Crystal  Space group  Method  Result
InHOSe  P21/m  r²SCAN  volume of the unit cell (Z = 2) 137.0 Å³
KMnVF6  P312  PBEsol  volume of the unit cell (9 atoms) 143.4 Å³
CaMgSbCl  R-3m  r2SCAN+rVV10  volume of the unit cell (hexagonal axes) 645.4 Å³; number of formula units Z 6
Hf₂N₂Ti  R3̄m, no. 166  BEEF-vdW  volume of the unit cell (hexagonal axes, Z = 3) 197.3 Å³; volume per atom 13.15 Å³
Al₂In₃P₄Sb  R3m, no. 160  r²SCAN  volume of the unit cell (hexagonal axes) 756.4 Å³; number of formula units Z 3; volume per atom 25.21 Å³
Mo₂O₈Te  P1̄, no. 2  r2SCAN+rVV10  volume of the unit cell (Z = 2) 302.9 Å³
Lu₂O₄Pb  Cmcm, no. 63  r²SCAN  volume of the unit cell (28 atoms) 405.7 Å³
C14 Mn₂Ta  -  PBEsol  volume of the unit cell 151.9 Å³; number of atoms in the cell 12